First-principles data

Task: estimate the phonons alone in r2SCAN, at 300 K result for BaC6 (barium carbide) [#194].
Answer: r2SCAN electron mean free path at 300 K 16.1 nm

Task: estimate the HSE06 result for the (001) surface of GaInSe3TeZn [#1] (terminated by a half-occupied layer of Te over Ga, from the bulk band edges).
Answer: surface ionisation energy 6.13 eV

As measured, GaN (P63mc) has a defect level above the valence band of 169 meV (for Ca, acceptor, ion-implanted, approximate) and a defect level above the valence band of 169 meV, or 0.169 eV (for Ca, acceptor activation energy).
Q: What does HSE06 give for Ga-site Ca in gallium nitride?
A: The E(+1/0) - E_VBM is 0.03 eV, the E_CBM - E(+1/0) is 3.17 eV, the E(0/−1) - E_VBM is 0.49 eV and the E_CBM - E(0/−1) is 2.71 eV.

Q: What does r2SCAN give for the Ti-Co compound Ti7Co6 [#166]?
A: The Ti 3d contribution to N(EF) in states per eV per Ti atom is 0.75 and the Co 3d contribution to N(EF) in states per eV per Co atom is 0.67.